Formula	Symmetry	Theory	Result
tetragonal Zr4NbGa3	I4/mcm	r2SCAN	energy above hull (E_hull) 1 meV per atom; E_coh 5.29 eV per atom; total DOS at the Fermi energy 0.64 per eV per atom; bare Sommerfeld coefficient 12.08 mJ/(mol K²); ρ_calc 7.17 g cm⁻³
orthorhombic InAlBSb3	Pmn21	PET-OMAD-S (machine-learned potential)	frequency of the lowest Γ-point optical mode (negative values denote imaginary frequencies) 36.49 cm-1; isotropically averaged linear thermal expansion coefficient (TEC) at 300 K 4.454 ×10⁻⁶ K⁻¹; thermodynamic Grüneisen parameter γ_th at 300 K 0.528; heat capacity C_p at 300 K 134.70 J/(mol K); S_298.15 206.70 J/(mol K)
LaPd2Al2	I4/mmm	r2SCAN	energy above hull (E_hull) 58 meV per atom; E_coh 4.69 eV per atom; total DOS at the Fermi energy 0.69 per eV per atom; bare Sommerfeld coefficient 8.10 mJ/(mol K²); ρ_calc 6.73 g cm⁻³
K5As4	C2/m	r2SCAN+rVV10	energy above hull (E_hull) 0.0 meV per atom; E_coh 2.46 eV per atom; total DOS at the Fermi energy 0.20 per eV per atom; bare Sommerfeld coefficient 4.23 mJ/(mol K²); ρ_calc 2.91 g cm⁻³